With DFT-r2SCAN, we obtain for VW2Ga2B4 in Immm a modulus of rigidity of 159 GPa and a Young's modulus (Y) of 394 GPa.
With r2SCAN+rVV10, we obtain for ordered Sn0.5Ge0.5Te in No. 166 a modulus of rigidity of 38.6 GPa, a Young's modulus (Y) of 92.1 GPa, a Poisson ratio (ν) of 0.19, a density ρ of 6.41 g/cc, a bulk modulus −V(∂P/∂V) of 50.1 GPa and an AU of 1.8.